DFT results

Y2Ni2Ir5 in R-3m was studied in r²SCAN, where its formation energy per atom equals -0.60 eV/atom.
Within RPA@PBEsol, ZrN in P-62m (remark: doubtful: it includes the strain energy of another functional's geometry) is found to have a formation energy per atom of -1.48 eV/atom. When ZrN (Fm-3m) is measured, the formation enthalpy is -364.91 kJ/mol (298 K).
Mg₂CdO₃ in P-3m1 was studied in r2SCAN0, where its formation energy per atom equals -2.36 eV/atom.